DFT results

At the r²SCAN+rVV10 level, Ca₄P₂Te in I-42d, #122 shows an energy above the convex hull of 0.0 meV atom⁻¹, a cohesion energy of 4.14 eV atom⁻¹, a ρ_calc of 3.26 g/cm^3 and a spin-orbit-corrected formation energy per atom of -1.506 eV atom⁻¹.